Computed values

formula & symmetry & theory & result \\
\hline
Ba2SrSi6O12N2 & P-3 & r2SCAN meta-GGA & cell volume V (23 atoms) 311.0 Å³; volume per atom 13.52 Å³ \\
SrLiSn & P-6m2 & HSE06 hybrid DFT & cell volume V (3 atoms) 85.53 Å³; volume per atom 28.51 Å³ \\
ZnO & P42/mnm & vdW-DF-C09 & cell volume V (Z = 4) 97.96 Å³; volume per atom 12.25 Å³ \\
La2PbTiO6 & P4/mmm & MACE-MPA-0 (machine-learned potential) & cell volume V (Z = 1) 147.4 Å³ \\